Computed values

Q: What does PBE+D3 give for full-Heusler Ru2VSi?
A: The unit cell volume is 202.6 Å³ and the number of atoms in the cell is 16.

Task: estimate the r2SCAN+SOC result for tetragonal SrPd2Au4 (I4/mmm).
Answer: unit-cell volume 266.6 Å³, number of formula units Z 2 and volume per atom 19.04 Å³

Q: What does DFT (r2SCAN) give for Ca4Zn2NiRu3 (Cm)?
A: The unit cell volume is 403.9 Å³ and the number of formula units Z is 2.

Q: What does DFT (r2SCAN) give for tetragonal LaLuGa2O6 (I-42m)?
A: The unit cell volume (20 atoms) is 224.1 Å³.

Q: What does DFT-PBEsol give for monoclinic MgPb3S3Se (Cm)?
A: The unit cell volume (Z = 2) is 390.2 Å³.

Q: What does r2SCAN+rVV10 give for orthorhombic Pb2IBr2Cl (Pmc21)?
A: The conventional cell volume is 369.2 Å³ and the number of atoms in the cell is 12.

Task: estimate the DFT (r2SCAN) result for rhombohedral YAg3Cl6 (R-3).
Answer: volume of the unit cell (hexagonal axes) 757.8 Å³ and number of formula units Z 3

Task: estimate the PET-OMat-S (machine-learned potential) result for orthorhombic AuCuPdSn (Ama2).
Answer: unit cell volume (Z = 4) 269.2 Å³ and volume per atom 16.82 Å³

Q: What does CHGNet 0.3.0 (machine-learned potential) give for orthorhombic ordered PbSe0.5Te0.5 (Pmc21)?
A: The cell volume V is 271.6 Å³ and the number of atoms in the cell is 8.

Q: What does rSCAN give for rock-salt GaTe (Fm-3m)?
A: The unit cell volume is 202.7 Å³ and the number of atoms in the cell is 8.

Q: What does MS-B86bl give for ZrAu (P4/nmm)?
A: The unit-cell volume (Z = 2) is 78.95 Å³.

Q: What does DFT-PBEsol give for MgHgSe2 (R3m)?
A: The unit cell volume (hexagonal axes) is 330.7 Å³ and the number of formula units Z is 3.

Task: estimate the hybrid DFT (HSE06) result for hexagonal VFeBi (P63/mmc) (remark: doubtful: the cell isn't fully relaxed).
Answer: cell volume (6 atoms) 120.3 Å³

Task: estimate the DFT (r2SCAN) result for rhombohedral FrBiF6 (R-3).
Answer: unit cell volume (hexagonal axes, 24 atoms) 471.6 Å³

Task: estimate the r2SCAN+rVV10 result for triclinic RbTlSn2Se6 (P1).
Answer: unit cell volume 315.7 Å³, number of formula units Z 1 and volume per atom 31.57 Å³

Task: estimate the DFT (r2SCAN) result for trigonal Pt2ZnAl2 (P-3m1).
Answer: unit cell volume (5 atoms) 79.75 Å³

Q: What does DFT-PBEsol give for hexagonal diamond tin?
A: The volume of the conventional unit cell (4 atoms) is 139.8 Å³ and the volume per atom is 34.95 Å³.

Task: estimate the DFT (r2SCAN) result for HfZrAsP (P63mc).
Answer: conventional cell volume 152.7 Å³ and number of formula units Z 2

Task: estimate the r2SCAN+SOC result for Hg5Se4Te (R3m).
Answer: volume of the conventional unit cell (hexagonal axes) 911.4 Å³ and number of formula units Z 3

Task: estimate the DFT-PBEsol result for monoclinic Sc3BiSbTe (C2).
Answer: unit cell volume 601.3 Å³ and number of formula units Z 4

Task: estimate the DFT (r2SCAN) result for HfSe2 (Fd-3m).
Answer: cell volume V (Z = 16) 1249 Å³

Task: estimate the DFT (r2SCAN) result for monoclinic BaLa5Ir3 (P21/m).
Answer: unit cell volume 637.0 Å³, number of formula units Z 2 and volume per atom 35.39 Å³

Task: estimate the DFT-PBEsol result for hexagonal vanadium nitride (P-62m).
Answer: volume of the unit cell (6 atoms) 54.31 Å³

Task: estimate the rev-vdW-DF2 result for HfZrTiS3Se3 (Cm).
Answer: unit-cell volume (Z = 2) 405.0 Å³